Calculated properties

Within TASK, the (101) surface of WGe2 [I4/mmm] (12.3 Å film) is found to have an E_vac − E_F of 4.80 eV.
Ni2AsSe3 [P-3m1] was studied in r2SCAN+rVV10, where its DOS at the Fermi level equals 0.49 per eV per atom.
CsAuSe3 [C2/c] was studied in r2SCAN+rVV10, where its second-order elastic constant C11 equals 40.3 GPa, its second-order elastic constant C12 equals 8.9 GPa, its second-order elastic constant C13 equals 19.9 GPa, its second-order elastic constant C22 equals 27.3 GPa, its second-order elastic constant C23 equals 12.5 GPa and its second-order elastic constant C33 equals 26.2 GPa.
Within DD-r2SCANH, CdZn3S3Te [P3m1] (under uniaxial strain of +1.5% in the [1-100] direction, other dimensions fixed) is found to have a calculated smallest direct gap of 1.532 eV.
YFeInGaN4 [Pca2_1] was studied in r2SCAN meta-GGA, where its total magnetic moment per atom equals 0.00 μB/atom.
NaLi2CrF6 [R3] was studied in r2SCAN+U, where its Curie temperature T_C equals 0.47 K, its T_ord (mean field) equals 0.59 K, its Curie–Weiss temperature equals 0.59 K, its energy width of the spin-wave spectrum equals 0.14 meV, its spin wave stiffness D equals 0.49 meV Å² and its exchange stiffness equals 0.01 pJ/m.
tetragonal zircon BiVO4 [I41/amd] was studied in r2SCAN meta-GGA, where its incompressibility equals 125 GPa. Measurements on BiVO4 (C2/c) find a bulk modulus of 150 GPa.
LiAg2IrCl8 [P2/m] was studied in r2SCAN+rVV10, where its max. atomic-sphere spin moment m_s equals 0.27 μB.
Within r2SCAN+U, SnVO4 [Cmmm] is found to have a ratio of bulk modulus to shear modulus of 2.00, a longitudinal sound velocity of 8.13 km/s, a transverse wave speed c_T of 4.45 km/s, a mean sound speed of 4.96 km/s, a Debye temperature of 666 K and a minimum lattice thermal conductivity of 1.9 W/m·K.
A (100)-oriented surface of LaPt2Sb2 [P2_1/m] (Sb termination above LaPtSb) was studied in r2SCAN meta-GGA, where its E_vac − E_F equals 4.06 eV.
CaSc5Ag6 [Immm] was studied in r2SCAN meta-GGA, where its DOS at the Fermi level equals 0.73 per eV per atom.
Fe2Rh5Ir [I4/mmm] was studied in r2SCAN meta-GGA (remark: metallic, and in good metals electrons carry most of the heat), where its ratio of bulk modulus to shear modulus equals 1.95, its longitudinal sound velocity equals 5.85 km/s, its transverse wave speed c_T equals 3.23 km/s, its mean sound speed equals 3.60 km/s, its Debye temperature equals 450 K and its minimum lattice thermal conductivity equals 1.2 W/m·K.
A Sc atom occupying a Mg lattice site in B1 magnesium selenide was studied in r2SCAN with HSE06 band edges (remark: further charges may be stable), where its (+/0) level relative to the valence band maximum equals 2.15 eV and its (+/0) level's depth below the conduction band minimum equals 0.51 eV.
Sr4Fe3InO12 [Im-3m] was studied in r2SCAN+U, where its shear modulus μ equals 92.5 GPa, its modulus of elasticity equals 231 GPa, its negative ratio of transverse to axial strain equals 0.25, its density ρ equals 5.73 g cm⁻³, its hydrostatic bulk modulus equals 155 GPa and its A_U equals 0.00.
Mg4VO5 [C2/m] was studied in r2SCAN+U, where its shear modulus μ equals 129 GPa and its modulus of elasticity equals 310 GPa.
Within r2SCAN, quasi-harmonic to first order, orthorhombic Ba2SiO4 [Pnma] is found to have an α_V/3 at room temperature (r2SCAN) of 14.5 ×10⁻⁶ K⁻¹, an average linear thermal expansion coefficient from 300 to 1000 K calculated with r2SCAN of 15.5 ×10⁻⁶ K⁻¹, an average Grüneisen parameter at room temperature (r2SCAN) of 1.69 and an isochoric temperature derivative of pressure at room temperature from r2SCAN of 3.34 MPa/K.
A Cr atom occupying a Fe lattice site (9-fold site) in Fe3Al4 [I4/mmm] (substitution level 1/15) was studied in DFT (PBEsol) (remark: doubtful), where its near-Fermi-level density of states (DOS, window half-width ≈ 0.4 eV) equals 0.518 states/eV per atom, its spin polarisation near the Fermi level equals 17.35 %, its M_tot per cell equals 13.16 μB and its largest local magnetic moment (spin contribution) equals 1.954 μB.
A Zn vacancy in ZnGa2GeN4 [I-42m] was studied in DD-RSH-CAM, where its (−/2−) level relative to the valence band maximum equals 2.02 eV and its (−/2−) level's depth below the conduction band minimum equals 1.41 eV.
MoSb2O6 [P-1] was studied in r2SCAN meta-GGA, where its shear modulus μ equals 33.1 GPa, its modulus of elasticity equals 80.6 GPa, its negative ratio of transverse to axial strain equals 0.22, its density ρ equals 5.60 g cm⁻³, its hydrostatic bulk modulus equals 46.9 GPa and its A_U equals 0.45.
Within r2SCAN meta-GGA, Cs4CuAlTe4 [I222] is found to have a volume of 42.9 Å3/atom.
Na2ScBr5 [Cmcm] was studied in HSE06 hybrid DFT, where its calculated lowest direct bandgap equals 4.21 eV and its calculated SOC-corrected band gap equals 4.09 eV.
Within r2SCAN+U, SrFe3(PO4)3 [Imma] (for T = 600 K) is found to have a 50% thermal conductivity accumulation frequency of 59 cm⁻¹ and a 90% thermal conductivity accumulation frequency of 275 cm⁻¹.
Within r2SCAN+rVV10, vacancy-ordered double perovskite rubidium hexabromopalladate is found to have an average Rb Bader charge of 0.86 e, an average Pd Bader charge of 0.71 e and an average Br Bader charge of -0.41 e.
Within r2SCAN meta-GGA, LaY5S6 [C2/m] is found to have a reflectance (λ = 450 nm) of 37 %, a reflectance (λ = 550 nm) of 66 %, a reflectance (λ = 633 nm) of 81 % and a reflectance (λ = 650 nm) of 83 %.